Computed values

When Cu11Zn4GeSe16 (space group R3m) is calculated with DFT-r2SCAN, the conventional cell volume (hexagonal axes, 96 atoms) is 2018 Å³ and the volume per atom is 21.02 Å³.